First-principles data

Cu1 Hf2 In1 (space group #123) | DFT (r2SCAN) | colour CIELAB (L*) 76 | colour CIELAB (a*) 2 | colour CIELAB (b*) 7 | colour CIELAB (C*) 7
In1 Pd8 (space group #139) | DFT (PBEsol) | density of states within about 0.2 eV of the Fermi level 1.153 states/eV per atom | shear modulus (Hill average) 56.41 GPa | Young's modulus (Hill average) 154.1 GPa | elastic constant C11 289.2 GPa | elastic constant C12 114.3 GPa | elastic constant C13 170.2 GPa
ZrGe2CuN (space group P4/mmm) | hybrid DFT (HSE06) | lowest optical phonon at the zone centre (negative if imaginary) -359.8 cm⁻¹
Ge1 O8 Ti3 (space group #47) | PET-OMat-S (machine-learned potential) | volume 10.5 Å³/atom
In6 La5 Y1 (space group #71), (001) facet, thickness t = 8.2 Å | DFT (r2SCAN) | density of states within about 0.2 eV of the Fermi level 1.066 states/eV per atom
La2 Ni3 Zn5 (space group #115) | DFT (r2SCAN) | interband ε2 (0.5 eV) 106 | interband ε2 (0.75 eV) 58 | interband ε2 (1 eV) 36 | interband ε2 (1.25 eV) 32 | interband ε2 (1.5 eV) 26 | interband ε2 (2 eV) 18
α-Zn$_2$V$_2$O$_7$, Li$_{\mathrm{Zn}}$ defect | r²SCAN with HSE06 band edges (remark: further charges may be stable) | transition level above valence band (+1/-1) 0.71 eV | transition level below conduction band (+1/-1) 3.33 eV
Ba4Zn4Ge19 (space group I-42m) | DFT (r2SCAN) | shear modulus 44 GPa | Young's modulus 106 GPa; vs experiment: Ba4Zn4Ge19 (Pm-3n): Young's modulus 100 GPa (298 K, resonant ultrasound spectroscopy)
MnAlSn (space group I4mm) | DFT (LDA) (remark: without LO-TO splitting) | top optical phonon 371 cm-1
MAX-phase V$_2$GaN | DFT (r2SCAN) | colour CIELAB (L*) 76 | colour CIELAB (a*) -1 | colour CIELAB (b*) 2 | colour CIELAB (C*) 2
Au3SnSb (space group P21/m) | r²SCAN+rVV10 | permittivity at 633 nm (ε1) -2.4 | permittivity at 633 nm (ε2) 20
Ir2Ga5 (space group C2/c), -1% uniaxial strain along [010] | DFT (r2SCAN) | density of states within about 0.4 eV of the Fermi level 0.167 states/eV per atom | energy relative to the unstrained cell 0.955 meV/atom | uniaxial stress, positive in tension -1.861 GPa
Co14 Ni1 (space group #136) | PBEsol+DMFT at 600 K with a fixed double counting | magnetic ions' share of the states at the poorer edge of the gap by DMFT, taken as 0 if there is no gap or a wide band sets it 0.00 %
Ca2FeOsO6 (space group P21) | r²SCAN+U | shear modulus 77 GPa | Young's modulus 201 GPa
In9 Sc2 Sr1 (space group #123) | DFT (r2SCAN) | energy of formation -0.38 eV/atom
Hf2Co3Ni4 (space group C2/m), -2.4% biaxial strain in the (010) plane | SevenNet-l3i5 (machine-learned potential) | energy relative to the unstrained cell 12.92 meV/atom | mean in-plane stress, positive in tension -6.789 GPa